AlH3 (space group Cmcm) | r²SCAN | phonon free energy Fph(50 K): 173 meV atom⁻¹ | phonon free energy Fph(100 K): 172 meV atom⁻¹ | phonon free energy Fph(200 K): 169 meV atom⁻¹ | phonon free energy Fph(298 K): 164 meV atom⁻¹ | phonon free energy Fph(600 K): 125 meV atom⁻¹ | phonon free energy Fph(1000 K): 36 meV atom⁻¹
CsNiF₃ (cesium nickel fluoride) (space group R3̄m) | r2SCAN+U | phonon free energy Fph(50 K): 40 meV atom⁻¹ | phonon free energy Fph(100 K): 37 meV atom⁻¹ | phonon free energy Fph(200 K): 21 meV atom⁻¹ | phonon free energy Fph(298 K): -5 meV atom⁻¹ | phonon free energy Fph(600 K): -126 meV atom⁻¹ | phonon free energy Fph(1000 K): -344 meV atom⁻¹
AuF₄ (gold fluoride) (space group Fdd2) | r²SCAN | phonon free energy Fph(50 K): 50 meV atom⁻¹ | phonon free energy Fph(100 K): 46 meV atom⁻¹ | phonon free energy Fph(200 K): 30 meV atom⁻¹ | phonon free energy Fph(298 K): 6 meV atom⁻¹ | phonon free energy Fph(600 K): -109 meV atom⁻¹ | phonon free energy Fph(1000 K): -318 meV atom⁻¹
TiNF (space group Pmmn) | r2SCAN+rVV10 | phonon free energy Fph(50 K): 70 meV atom⁻¹ | phonon free energy Fph(100 K): 68 meV atom⁻¹ | phonon free energy Fph(200 K): 61 meV atom⁻¹ | phonon free energy Fph(298 K): 46 meV atom⁻¹ | phonon free energy Fph(600 K): -35 meV atom⁻¹ | phonon free energy Fph(1000 K): -198 meV atom⁻¹